First-principles data

According to DFT (PBEsol), SrPtSb2O6 (R3) has a calculated smallest valence-to-conduction band gap at the same k-point of 1.223 eV.

According to WC, K2CdGe (Cmcm) (remark: doubtful: the gap is so narrow that the bands may be crossed or inverted) has a calculated smallest valence-to-conduction band gap at the same k-point of 0.356 eV.

According to HSE06 hybrid DFT, P2Pd (C2/c, monoclinic) (-2.4% strain applied along the [001] axis) has a calculated smallest valence-to-conduction band gap at the same k-point of 1.567 eV, a strain-induced change in total energy of 9.818 meV atom⁻¹ and an axial stress under uniaxial loading (tensile positive) of -7.741 GPa.

According to RS-DDH, Al3AsP2 (P6_3mc, hexagonal) (cell parameters taken from Ga3P2As) has a calculated smallest valence-to-conduction band gap at the same k-point of 2.923 eV.

According to DD-PBE0, C10H6Br2N4 (P-1, triclinic) has a calculated smallest valence-to-conduction band gap at the same k-point of 3.753 eV.

At the r2SCAN meta-GGA level, S2Sr3Te (P-3m1, trigonal) shows a calculated smallest valence-to-conduction band gap at the same k-point of 2.569 eV.

According to HISS, S3Sb4SeTe2 (R3m, rhombohedral) has a calculated smallest valence-to-conduction band gap at the same k-point of 0.466 eV.

According to HSE06 hybrid DFT, epsilon-Bi2O3 (biaxially strained by +3% in the (100) plane) has a calculated smallest valence-to-conduction band gap at the same k-point of 3.352 eV, a strain-induced change in total energy of 8.113 meV atom⁻¹ and a mean in-plane stress σ∥ (positive = tensile) of 2.161 GPa. As measured, unstrained Bi2O3 (β, tetragonal, P-421c) has a band gap of 2.58 eV.

At the DFT-LDA level, the (100) GaInN3Y surface (P2_1, monoclinic) (slab thickness = 10.6 Å) shows a calculated smallest valence-to-conduction band gap at the same k-point of 1.470 eV.

According to MS1, the (010) surface of Si3CSn2 (Cm) (3.8 Å film) has a calculated smallest valence-to-conduction band gap at the same k-point of 1.204 eV.

At the sX-LDA level, InN4Sc2Y (Pmmm, orthorhombic) (biaxially strained by +0.75% in the (010) plane) shows a calculated smallest valence-to-conduction band gap at the same k-point of 1.517 eV.

According to HSEsol, a sheet of I2La2Pb (R-3m, rhombohedral) (2 monolayers) has a calculated smallest valence-to-conduction band gap at the same k-point of 0.781 eV.

According to HSE06 hybrid DFT, AsBiLu2O8 (C2, monoclinic) (biaxially strained by +1.2% in the (001) plane) (remark: doubtful: the cells may differ in a second way, such as a distortion that only some of them made, so their differences needn't come from the stated change) has a calculated smallest valence-to-conduction band gap at the same k-point of 3.065 eV.

At the DD-RSH-CAM level, C4H4Br2 (P-1, triclinic) (cell parameters taken from C4H4I2) shows a calculated smallest valence-to-conduction band gap at the same k-point of 6.096 eV.

At the r²SCAN+D3(BJ) level, InS3Si (P-31m, trigonal) (+3% axial strain along [1-100] at fixed cross-section) shows a calculated smallest valence-to-conduction band gap at the same k-point of 2.261 eV.

At the DFT (PBEsol) level, Ag2Ca3CdGa2S8 (P1, triclinic) (under 8 GPa pressure) shows a calculated smallest valence-to-conduction band gap at the same k-point of 1.867 eV.

At the HSE06 hybrid DFT level, AuCsSe2 (P4/mbm, tetragonal) (under 0.5 GPa pressure) shows a calculated smallest valence-to-conduction band gap at the same k-point of 2.168 eV and a mh* (harmonic average over directions) of 1.092 m₀.

According to r2SCAN meta-GGA, ordered Ga0.625Al0.375P (Amm2, orthorhombic) (-3% strain applied along the [001] axis) has a calculated smallest valence-to-conduction band gap at the same k-point of 1.585 eV.

According to GW (G0W0 from PBE), CdTe3Zn2 (P3m1, trigonal) has a calculated smallest valence-to-conduction band gap at the same k-point of 1.666 eV.

At the HSE06 hybrid DFT level, the (001) surface of celestine (O4SSr) (slab thickness = 3.4 Å) shows a calculated smallest valence-to-conduction band gap at the same k-point of 6.017 eV.

According to r²SCAN+D3(BJ), AgCaClSe (R-3m, rhombohedral) (biaxially strained by -1.5% in the (0001) plane) has a calculated smallest valence-to-conduction band gap at the same k-point of 2.059 eV.

According to WC, Hg2Mg4SeTe5 (P3m1, trigonal) (-1.6% strain applied along the [11-20] axis) has a calculated smallest valence-to-conduction band gap at the same k-point of 0.154 eV.

According to HSE06 hybrid DFT, K2Na2OSe (P4mm, tetragonal) (biaxially strained by -0.8% in the (100) plane) has a calculated smallest valence-to-conduction band gap at the same k-point of 2.874 eV.

At the DFT (PBEsol) level, LaMgPS (R-3m, rhombohedral) shows a calculated smallest valence-to-conduction band gap at the same k-point of 1.891 eV.

At the HSE06 hybrid DFT level, InS2Sc (P6_3/mmc, hexagonal) shows a calculated smallest valence-to-conduction band gap at the same k-point of 2.221 eV and a relative energy vs. the R3m polymorph of -13.60 meV atom⁻¹.

At the QSGW level, C2CaO6Sn (R-3, rhombohedral) (biaxially strained by -1.5% in the (0001) plane) shows a calculated smallest valence-to-conduction band gap at the same k-point of 6.526 eV.

At the DSH level, Xe (Im-3m, cubic) (sheared by +3.6% between the [001] and [110] axes) shows a calculated smallest valence-to-conduction band gap at the same k-point of 10.25 eV. Experimentally, unstrained Xe (fcc, Fm-3m) has a band gap of 9.3 eV.

At the HSE06 hybrid DFT level, Al2As3In5P4 (R3m, rhombohedral) (+2.4% (0001) biaxial strain, out-of-plane dimension fixed) shows a calculated smallest valence-to-conduction band gap at the same k-point of 1.070 eV, a strain-induced change in total energy of 14.44 meV atom⁻¹ and a mean in-plane stress σ∥ (positive = tensile) of 3.622 GPa.

According to mTASK, YInGe2O7 (C2) (-1% biaxial strain in the (001) plane) has a calculated smallest valence-to-conduction band gap at the same k-point of 5.176 eV.

At the OFR2 level, the (010) ordered Mg0.5Cd0.5O surface (Pmmn, orthorhombic) (slab thickness = 9.0 Å) shows a calculated smallest valence-to-conduction band gap at the same k-point of 1.676 eV.

According to HSE06 hybrid DFT, CdMg2Se5Zn2 (R3m, rhombohedral) has a calculated smallest valence-to-conduction band gap at the same k-point of 2.185 eV.

According to HSEsol, 27R-CSi (+1.6% (0001) biaxial strain, out-of-plane dimension fixed) has a calculated smallest valence-to-conduction band gap at the same k-point of 4.112 eV. Measurements on unstrained CSi (3C, F-43m) find a smallest direct gap of 6.0 eV (298 K).